Within r2SCAN, ScRhCu4 (F-43m) is found to have an electric field gradient Vzz at Sc of 0.00 ×10²¹ V/m², an electric field gradient Vzz at Rh of 0.00 ×10²¹ V/m², an electric field gradient Vzz at Cu of -1.27 ×10²¹ V/m², an EFG asymmetry (Cu) of 0.00, a size of the Cu NMR quadrupolar coupling CQ of 6.74 MHz and a highest nuclear quadrupole resonance frequency of copper of 3.37 MHz. Within r2SCAN, hexagonal TiZrCS (P63mc) is found to have an electric field gradient Vzz at Zr of 0.67 ×10²¹ V/m², an EFG asymmetry (Zr) of 0.00, a size of the Zr NMR quadrupolar coupling CQ of 2.84 MHz, a highest nuclear quadrupole resonance frequency of zirconium of 0.852 MHz, an electric field gradient Vzz at Ti of 0.39 ×10²¹ V/m² and an EFG asymmetry (Ti) of 0.00. Within r2SCAN, orthorhombic AlGaSc (Immm) is found to have an electric field gradient Vzz at Sc of -2.74 ×10²¹ V/m², an EFG asymmetry (Sc) of 0.10, a size of the Sc NMR quadrupolar coupling CQ of 14.6 MHz, a highest nuclear quadrupole resonance frequency of scandium of 3.12 MHz, an electric field gradient Vzz at Ga of 4.05 ×10²¹ V/m² and an EFG asymmetry (Ga) of 0.71. orthorhombic In5Rh6Zr (Cmmm) was studied in r2SCAN, where its electric field gradient Vzz at Zr equals -0.33 ×10²¹ V/m², its EFG asymmetry (Zr) equals 0.86, its size of the Zr NMR quadrupolar coupling CQ equals 1.39 MHz and its highest nuclear quadrupole resonance frequency of zirconium equals 0.375 MHz. Within r2SCAN, monoclinic Sr3Se2O6Cl2 (C2) is found to have an electric field gradient Vzz at Se of -35.9 ×10²¹ V/m², an EFG asymmetry (Se) of 0.12, an electric field gradient Vzz at Cl of -2.38 ×10²¹ V/m², an EFG asymmetry (Cl) of 0.71, a size of the Cl NMR quadrupolar coupling CQ of 4.70 MHz and a highest nuclear quadrupole resonance frequency of chlorine of 2.54 MHz. Within r2SCAN, hexagonal SnAlEu (P63/mmc) is found to have an electric field gradient Vzz at Al of 1.08 ×10²¹ V/m², an EFG asymmetry (Al) of 0.00, a size of the Al NMR quadrupolar coupling CQ of 3.81 MHz, a highest nuclear quadrupole resonance frequency of aluminum of 1.14 MHz, an electric field gradient Vzz at Sn of -7.97 ×10²¹ V/m² and an EFG asymmetry (Sn) of 0.00. Within r2SCAN, monoclinic ScSeS (P21) is found to have an electric field gradient Vzz at Sc of 1.62 ×10²¹ V/m², an EFG asymmetry (Sc) of 0.66, a size of the Sc NMR quadrupolar coupling CQ of 8.62 MHz, a highest nuclear quadrupole resonance frequency of scandium of 1.76 MHz, an electric field gradient Vzz at Se of 46.1 ×10²¹ V/m² and an EFG asymmetry (Se) of 0.14. Within r2SCAN, monoclinic Ag5LaBa2S6 (C2/m) is found to have an electric field gradient Vzz at Ba of 2.49 ×10²¹ V/m², an EFG asymmetry (Ba) of 0.74, a size of the Ba NMR quadrupolar coupling CQ of 14.2 MHz, a highest nuclear quadrupole resonance frequency of barium of 7.73 MHz, an electric field gradient Vzz at La of 3.59 ×10²¹ V/m² and an EFG asymmetry (La) of 0.90. tetragonal Sr3SbSe4 (I4/mmm) was studied in r2SCAN+rVV10, where its electric field gradient Vzz at Sb equals 40.4 ×10²¹ V/m², its EFG asymmetry (Sb) equals 0.00, its size of the Sb NMR quadrupolar coupling CQ equals 531 MHz and its highest nuclear quadrupole resonance frequency of antimony equals 159 MHz. Sr2BeO3 (Cmce) was studied in r2SCAN, where its electric field gradient Vzz at Be equals 0.136 ×10²¹ V/m², its EFG asymmetry (Be) equals 0.03, its size of the Be NMR quadrupolar coupling CQ equals 0.174 MHz and its highest nuclear quadrupole resonance frequency of beryllium equals 0.087 MHz. Within r2SCAN+rVV10, monoclinic Pu3BiRb3Se8 (C2/m) is found to have an electric field gradient Vzz at Bi of -10.2 ×10²¹ V/m², an EFG asymmetry (Bi) of 0.29, a size of the Bi NMR quadrupolar coupling CQ of 104 MHz and a highest nuclear quadrupole resonance frequency of bismuth of 17.2 MHz. Within r2SCAN, trigonal Nd2O2S (P-3m1) is found to have an electric field gradient Vzz at O of -1.31 ×10²¹ V/m², an EFG asymmetry (O) of 0.00, a size of the O NMR quadrupolar coupling CQ of 0.809 MHz, a highest nuclear quadrupole resonance frequency of oxygen of 0.243 MHz, an electric field gradient Vzz at S of 1.11 ×10²¹ V/m² and an EFG asymmetry (S) of 0.00. monoclinic Sr4N2BrCl (P2/m) was studied in r2SCAN, where its electric field gradient Vzz at Br equals 5.01 ×10²¹ V/m², its EFG asymmetry (Br) equals 0.13, its size of the Br NMR quadrupolar coupling CQ equals 37.4 MHz, its highest nuclear quadrupole resonance frequency of bromine equals 18.7 MHz, its electric field gradient Vzz at Cl equals 2.63 ×10²¹ V/m² and its EFG asymmetry (Cl) equals 0.11. Within r2SCAN, tetragonal Pt2ZrHf2 (P4/mbm) is found to have an electric field gradient Vzz at Zr of 9.26 ×10²¹ V/m² and an EFG asymmetry (Zr) of 0.00. Within r2SCAN, LaPdCuGa2 (P4/nmm) is found to have an electric field gradient Vzz at La of 6.97 ×10²¹ V/m², an EFG asymmetry (La) of 0.00, a size of the La NMR quadrupolar coupling CQ of 34.7 MHz, a highest nuclear quadrupole resonance frequency of lanthanum of 7.44 MHz, an electric field gradient Vzz at Pd of -0.87 ×10²¹ V/m² and an EFG asymmetry (Pd) of 0.00. Within r2SCAN, hexagonal Ga2Zr6B (P-62m) is found to have an electric field gradient Vzz at Ga of 9.04 ×10²¹ V/m², an EFG asymmetry (Ga) of 0.00, a size of the Ga NMR quadrupolar coupling CQ of 37.4 MHz, a highest nuclear quadrupole resonance frequency of gallium of 18.7 MHz, an electric field gradient Vzz at B of -0.92 ×10²¹ V/m² and an EFG asymmetry (B) of 0.00.